With r2SCAN+rVV10, we obtain for Ca5Sb3 in P63/mcm a ΔHf of -1.19 eV per atom.
With r2SCAN+U, we obtain for the (001) surface of LiCeP4O12 in C2/c (ending in O (out of PO2) over O, PO (out of PO2) and PO) a shift of the outer O atoms toward the vacuum, relative to the slab midplane of 0.18 Å.
With r2SCAN + SOC, we obtain for holes in BaCuScTeSe2 in Cmcm (remark: The undoped crystal's own electrons and holes change the coefficient by 10 μV/K or more up to 10¹⁸ per cm³ at 600 K and up to 10¹⁹ at 900 K, and the second set's often at heavier doping and lower temperature too. Those values hang on the gap, and on giving electrons and holes the same relaxation time. r2SCAN usually makes a gap too narrow. HSE06 gives these bands a gap of 0.93 eV) a S at carrier concentration 1e+18 cm⁻³ and T = 900 K of 118 μV K⁻¹, a S at carrier concentration 1e+19 cm⁻³ and T = 900 K of 304 μV K⁻¹, a S at carrier concentration 1e+20 cm⁻³ and T = 900 K of 203 μV K⁻¹ and a S at carrier concentration 1e+21 cm⁻³ and T = 900 K of 75 μV K⁻¹.
With r2SCAN+rVV10 shifted to the HSE06 gap, we obtain for Y2ScIn3Se6 in C2/m, No. 12 a calculated energy difference ΔE (absorption onset minus band gap) of 1.03 eV, a direct absorption onset at α = 10 μm⁻¹ of 2.51 eV, a direct contribution to the absorption coefficient at 589 nm of 2.0 per μm and a maximum theoretical PV efficiency for a 0.5-micrometer-thick absorber (direct absorption only) of 10.8 %.
Calculations on TiVO3 in Pm-3m, No. 221 with PET-OMat-S (machine-learned potential) (remark: not the ground state; without LO-TO splitting) yield a highest-frequency Γ mode without LO–TO splitting of 584 cm^-1.
With r²SCAN, we obtain for Sc4Ir2PdGa in R-3m a free-carrier plasma energy without interband screening of 4.86 eV, a lowest principal unscreened plasma frequency of 4.47 eV, a lowest bulk plasmon energy of 13.36 eV, a −ε′/ε″ (633 nm) of 0.21, a solar absorptance at zero transmittance of 43 % and a visible light transmittance of a 10 nm film of 46 %.
Calculations on InBi3 in C222, No. 21 with r2SCAN+rVV10 yield a Drude plasma energy ħΩ_p of 7.28 eV, a root-mean-square Fermi velocity of 11.2 ×10⁵ m/s, a figure of merit ρ0λ of 11.1 ×10⁻¹⁶ Ω m², a smallest principal plasma frequency of 7.01 eV, a maximum Drude plasma frequency of 7.57 eV and a resistivity × MFP along the best axis of 10.7 ×10⁻¹⁶ Ω m².
Calculations on PdAuSi in F-43m, No. 216 with r²SCAN yield an imaginary part of the interband dielectric function at 3 eV of 3.5 and an imaginary part of the interband dielectric function at 5 eV of 6.8.